Formula	Symmetry	Functional	Result
Cd<sub>2</sub>LiSbTe	R3m	DFT-r2SCAN	unit-cell volume (hexagonal axes) 463.1 Å³; number of atoms in the cell 15
CdPbTe<sub>2</sub>	Pmc2<sub>1</sub>	DFT-PBEsol	conventional cell volume 306.4 Å³; number of atoms in the cell 8
HInS2	R3m	DFT-HSE06	cell volume V (hexagonal axes, Z = 3) 255.1 Å³
ordered Mg<sub>0.5</sub>Zn<sub>0.5</sub>WO<sub>4</sub>	P2	DFT-PBE	unit cell volume 136.4 Å³; number of atoms in the cell 12
MoSi	P213	DFT-r2SCAN	unit-cell volume (Z = 4) 114.6 Å³
Al<sub>3</sub>CuZr<sub>3</sub>Si<sub>2</sub>	P-62m	DFT-r2SCAN	unit cell volume (9 atoms) 149.1 Å³; volume per atom 16.57 Å³
BeSe	P4<sub>2</sub>/mnm	DFT-r2SCAN	volume of the unit cell (8 atoms) 144.0 Å³
Ga<sub>2</sub>CoY	Cmcm	DFT-r2SCAN	conventional cell volume 275.7 Å³; number of atoms in the cell 16; volume per atom 17.23 Å³
AlCd<sub>3</sub>Ni<sub>4</sub>	I4/mmm	DFT-r2SCAN	unit cell volume 223.6 Å³; number of formula units Z 2
AuCd2	Immm	DFT-PBEsol	volume of the unit cell 114.8 Å³; number of atoms in the cell 6
Pt<sub>2</sub>Fe<sub>5</sub>Mn	P-4m2	DFT-r2SCAN	unit-cell volume 106.7 Å³; number of formula units Z 1
ordered Zr<sub>0.5</sub>Ti<sub>0.5</sub>S<sub>3</sub>	Pm	r²SCAN+D3(BJ)-ATM	conventional cell volume 158.7 Å³; number of atoms in the cell 8; volume per atom 19.84 Å³
In<sub>3</sub>Hg<sub>6</sub>Nb<sub>2</sub>Ta	Cmmm	DFT-r2SCAN	unit cell volume (Z = 2) 548.9 Å³; volume per atom 22.87 Å³
Al<sub>5</sub>C<sub>3</sub>N	P6<sub>3</sub>mc	DFT (LDA)	unit-cell volume 199.7 Å³; number of atoms in the cell 18
ordered In<sub>0.75</sub>Ga<sub>0.25</sub>P<sub>0.5</sub>As<sub>0.5</sub>	Cmm2	DFT-PBEsol	unit cell volume 405.1 Å³; number of atoms in the cell 16; volume per atom 25.32 Å³
Al4NP2As	Cm	DFT-r2SCAN	unit cell volume (Z = 2) 287.6 Å³
antiperovskite InLu<sub>3</sub>N	Pm-3m	DFT-r2SCAN	unit-cell volume 101.0 Å³; number of atoms in the cell 5
Ag12Au4Te7Se	P1	DFT-r2SCAN	unit cell volume 563.8 Å³; number of formula units Z 1
Cd2In3AlGe2P8	P-4	DFT-HSE06	unit-cell volume 373.8 Å³; number of formula units Z 1; volume per atom 23.36 Å³
ordered NaBa<sub>0.5</sub>Sr<sub>0.5</sub>P	P-4m2	N12	cell volume (6 atoms) 178.1 Å³; volume per atom 29.68 Å³
La3AgGeSe7	P63	DFT-r2SCAN	unit cell volume (24 atoms) 633.6 Å³
ordered Cd<sub>0.5</sub>Zn<sub>0.5</sub>Al<sub>2</sub>O<sub>4</sub>	R3m	optPBE-vdW	cell volume V (hexagonal axes, 42 atoms) 439.7 Å³; volume per atom 10.47 Å³
inverse Heusler GaNiFe<sub>2</sub>	-	DFT (LDA)	unit cell volume (16 atoms) 175.3 Å³; volume per atom 10.96 Å³
PdCs<sub>2</sub>	Pnma	DFT-PBE	unit cell volume (Z = 4) 557.0 Å³
Ba<sub>3</sub>Ge<sub>2</sub>SiO<sub>9</sub>	C2/c	r²SCAN+rVV10	unit cell volume 1059 Å³; number of formula units Z 4; volume per atom 17.65 Å³
LiPbAlP2	Pmmm	DFT-PBEsol	volume of the conventional unit cell 118.3 Å³; number of atoms in the cell 5
Ga<sub>4</sub>Li<sub>11</sub>C<sub>24</sub>	P-3m1	r²SCAN+rVV10	unit-cell volume (39 atoms) 407.2 Å³; volume per atom 10.44 Å³
Ga<sub>2</sub>CO	P3m1	LAK	unit cell volume 51.23 Å³; number of atoms in the cell 4
ZrAg3B2	P6/mmm	DFT-PBEsol	unit cell volume (6 atoms) 84.52 Å³
K<sub>2</sub>RbAsO<sub>4</sub>	I-42m	DFT-r2SCAN	unit cell volume (Z = 2) 307.7 Å³
HfTiIr4Zn2	P4/mmm	DFT-PBEsol	cell volume 116.3 Å³; number of atoms in the cell 8
Al<sub>2</sub>Cu<sub>2</sub>PtPd<sub>3</sub>	Fmm2	DFT-PBEsol	unit cell volume 430.5 Å³; number of atoms in the cell 32